When CaIrSb (F-43m) (wavelength: 633, thickness: 10) is calculated with GGA-PBEsol, the ⟨σ_abs⟩/V over the 400–700 nm band for a small sphere in H₂O is 23.1 μm² per μm³, the ⟨σ_abs⟩/V over the 700–1350 nm band for a small sphere in H₂O is 11.9 μm² per μm³ and the mean interband contribution to Im ε between 800 and 2500 nm is 21.0. We ran GGA-PBEsol on CuZn (P213) (wavelength: 633, thickness: 10) and found that its ⟨σ_abs⟩/V over the 400–700 nm band for a small sphere in H₂O is 15.0 μm² per μm³, its ⟨σ_abs⟩/V over the 700–1350 nm band for a small sphere in H₂O is 3.0 μm² per μm³ and its mean interband contribution to Im ε between 800 and 2500 nm is 24.4. We ran r²SCAN on Mg3NiPt2Sn3 (P3m1) and found that its ⟨σ_abs⟩/V over the 400–700 nm band for a small sphere in H₂O is 25.6 μm² per μm³. We ran GGA-PBEsol on Mg2Cd (I4/mmm) (wavelength: 633, thickness: 10) and found that its ⟨σ_abs⟩/V over the 400–700 nm band for a small sphere in H₂O is 4.5 μm² per μm³, its ⟨σ_abs⟩/V over the 700–1350 nm band for a small sphere in H₂O is 1.1 μm² per μm³ and its mean interband contribution to Im ε between 800 and 2500 nm is 46.7.